First-principles data

[r2SCAN+rVV10] monoclinic ZnBe4Te5 in P2_1: calculated minimum direct band gap = 2.78 eV